Calculated properties

| Formula | Space group | Theory | Result | expt. |
|---|---|---|---|---|
| orthorhombic zinc(II) oxide | Pbca, No. 61 | r²SCAN | distance to the convex hull 37 meV/atom; atomisation energy per atom 3.76 eV/atom; mass density 5.47 g/cc | ZnO (P63mc): cohesive energy 174 kcal/mol; ZnO (wurtzite, P63mc): density 5.675 g/cm³ (298 K, X-ray) |
| triclinic C26H10F2N4Se2 | P-1, No. 2 | r2SCAN+rVV10 | distance to the convex hull 394 meV/atom; atomisation energy per atom 5.58 eV/atom; mass density 1.95 g/cc | - |
| monoclinic potassium lithium manganese oxide KLiMnO2 | C2/m, No. 12 | r2SCAN+U | distance to the convex hull 0.0 meV/atom; mass density 3.29 g/cc | - |
| tetragonal barium tin sulfide Ba4SnS5 | I4, No. 79 | r2SCAN+rVV10 | distance to the convex hull 41 meV/atom; atomisation energy per atom 4.82 eV/atom; mass density 4.39 g/cc; ΔHf (incl. SOC) -2.039 eV/atom | - |